{"compound": "CaMgGeO4", "space_group": "Pnma, #62", "system": "holes", "method": "r2SCAN + spin-orbit coupling", "Seebeck coefficient at 300 K (doping 1e+18 per cm³) [μV/K]": 714, "Seebeck coefficient at 300 K (doping 1e+19 per cm³) [μV/K]": 516, "Seebeck coefficient at 300 K (doping 1e+20 per cm³) [μV/K]": 321, "Seebeck coefficient at 300 K (doping 1e+21 per cm³) [μV/K]": 146}
{"compound": "AlP(110)/Th3Sb4(110) stack", "method": "r2SCAN+rVV10", "work of separation [J/m²]": 0.98, "shortest distance across [Å]": 2.57, "interface dipole [eV]": 0.35}
{"compound": "Ca2LaSbO6", "space_group": "P21/c", "system": "(10-1) surface, ending in O over O, O and Ca2LaSb", "method": "DFT-r2SCAN", "filled surface states above valence top [eV]": 0.17, "empty surface states below conduction bottom [eV]": 0.83, "tensile surface stress averaged over directions [N/m]": 1.6}
{"compound": "ScIrSi2", "space_group": "Pnma", "method": "DFT-r2SCAN", "states at the Fermi level per eV per atom of its element (Sc 3d)": 0.24, "states at the Fermi level per eV per atom of its element (Ir 5d)": 0.12, "states at the Fermi level per eV per atom of its element (Si 3p)": 0.068}